First-principles data

We ran r2SCAN+rVV10 on the NbB(111) (CrB type)/NiAl(110) interface and found that its ideal work of separation is 3.64 J/m2, its work of adhesion (lesser of the work of separation and twice the metal surface energy) is 3.64 J/m2, its Young's contact angle is 35 deg and its equilibrium interfacial distance d_0 is 1.70 Å.
When AsCuGa2Te2 (space group I-4m2, No. 119) (temperature: 300) is calculated with hybrid DFT (HSE06), the c-axis κ_l at room temperature obtained by solving the BTE at the HSE06 level is 7.62 W m-1 K-1.
When LaPt2ScZn2 (space group P-3m1, No. 164) is calculated with DFT (r2SCAN), the width of the photon-energy range with hyperbolic dispersion is 0.00 eV and the average interband contribution to Im(ε) in the 800–2500 nm range is 37.
When NaCrP2Se6 (space group C2) is calculated with r2SCAN+rVV10 shifted to the HSE06 gap, the n_∞ is 2.69, the ε_∞ is 7.26, the n at 589 nm is 3.09, the Δn(λ → ∞) is 0.387, the birefringence (λ = 589 nm) is 0.514 and the energy at which direct absorption first reaches 1 per micrometre is 2.08 eV.
When Pm-3m Fe4N(111) on Pmmn Cu3Sn(100) is calculated with r2SCAN+rVV10, the ideal work of separation is 3.36 J/m2, the smallest cross-interface atomic separation is 2.53 Å and the contact potential difference V_CPD is -0.07 eV.
When CaPt2Al2 (space group I4/mmm) is calculated with DFT (r2SCAN), the interband ε_2 at 3 eV is 5.0 and the interband ε_2 at 5 eV is 4.4.
We ran hybrid DFT (HSE06) on HfN4Zr2 (space group Cmcm, No. 63) and found that its calculated E_g^dir is 0.99 eV, its calculated band gap with SOC is 0.75 eV, its mass per unit volume is 8.21 g/cm^3 and its ΔE vs. competing phases is 55 meV/atom.
We ran DFT (r2SCAN) on Cr5Rh (space group P4/mmm, No. 123) and found that its 400–700 nm absorption cross section per volume of a sphere in water in the small-particle limit is 9.4 μm²/μm³ and its 700–1350 nm absorption cross section per volume of a sphere in water in the small-particle limit is 3.2 μm²/μm³.
When S7Se3Sn3Ti2 (space group P3m1, No. 156) (ε = +1.5% along [11-20], all other strain components zero) is calculated with rVV10 (remark: doubtful: the cells may differ in a second way, such as a distortion that only some of them made, so their differences needn't come from the stated change), the average nearest-neighbor distance is 2.567 Å and the shortest S nearest-neighbour distance is 2.452 Å.
We ran DFT (r2SCAN) on Bi4Pd15Rh (space group P4/mmm, No. 123) and found that its net magnetic moment μ is 0.00 μ_B/atom.
We ran DFT (r2SCAN) on SnTa(100) surface (space group P213, No. 198) and found that its work function Φ is 4.17 eV.
When Br5LiMnRb2 (space group Cmc21, No. 36) is calculated with r2SCAN+U+rVV10, the formation energy relative to the convex hull is 21 meV/atom and the mass per unit volume is 3.78 g/cm^3.
We ran DFT (r2SCAN) on FeGa2V3 (space group Cmmm, No. 65) and found that its intraband plasma frequency is 1.98 eV, its root mean square (RMS) electron velocity on the Fermi surface is 2.29 ×10⁵ m/s, its ρ_0 × λ is 30.5 ×10⁻¹⁶ Ω m², its ω_p,min is 1.77 eV, its maximum plasma frequency is 2.14 eV and its ρλ product along the best axis is 26.8 ×10⁻¹⁶ Ω m².
We ran hybrid DFT (HSE06) on As2CrK3O8 (space group P-3m1, No. 164) and found that its max abs(m) in Cr atomic spheres is 2.48 μB.
We ran DFT (r2SCAN) on Fe3RuY2 (space group P63/mmc, No. 194) and found that its μ_0M_s is 0.78 T and its degree of spin polarisation at the Fermi energy is -42 %.
We ran DFT (r2SCAN) on BiTeTi3 (space group P21/m, No. 11) and found that its normalized volume derivative of the magnetic moment, (V/M)(dM/dV) is 2.81 and its bulk modulus −V(∂P/∂V) is 54.1 GPa.
When GeSi (space group P-6m2) (at 600 K) is calculated with DFT (r2SCAN), the frequency ω at which the normalized cumulative κ_L of 100 nm grains reaches 50% is 102 1/cm and the frequency ω at which the normalized cumulative κ_L of 100 nm grains reaches 90% is 188 1/cm.
We ran DFT (r2SCAN) on Ir3Sc4 (space group R-3m, No. 166) and found that its calculated electronic band gap is 0.00 eV.
When Rb2PbRhCl8 (space group P-1) is calculated with r2SCAN+rVV10, the formation energy relative to the convex hull is 92 meV/atom, the cohesive energy E_c is 3.18 eV atom⁻¹, the mass per unit volume is 3.46 g/cm^3 and the ΔE_f with SOC is -1.402 eV atom⁻¹.
We ran r2SCAN+DMFT at 600 K with a fixed double counting, paramagnetic on Fe11ReY (space group Imm2, No. 44) and found that its charge gap of the paramagnetic DMFT solution is 0.0 eV, its largest single-axis instantaneous local moment from dynamical mean-field theory is 2.35 μB and its max. long-lived local moment m_z (DMFT, PM phase) is 1.67 μB.
We ran r2SCAN+rVV10 on Au3Br2IRb6 (space group C2/m, No. 12) and found that its formation energy relative to the convex hull is 65 meV/atom, its cohesive energy E_c is 2.75 eV atom⁻¹, its mass per unit volume is 4.62 g/cm^3 and its ΔE_f with SOC is -0.974 eV atom⁻¹.
We ran DFT (r2SCAN) on Cr3CsK2Te6 (space group C2/m, No. 12) (collinear AFM, moments changing sign from one (100) plane to the next) and found that its V/N is 30.9 Å³/atom.
We ran DFT (r2SCAN) on SrGe2 (space group P-3m1) and found that its G-modulus is 33.2 GPa, its tensile modulus is 82.3 GPa, its ν is 0.24, its mass per unit volume is 5.08 g/cm^3, its bulk modulus −V(∂P/∂V) is 51.4 GPa and its universal elastic anisotropy (A_U) is 1.1.
When CuAlS2(101) on CuGaS2(101), lattice match 3 is calculated with hybrid DFT (HSE06) (remark: this method missed its lab check), the E_v(CuAlS2) - E_v(CuGaS2) is -0.25 eV and the E_c(CuAlS2) - E_c(CuGaS2) is 0.69 eV.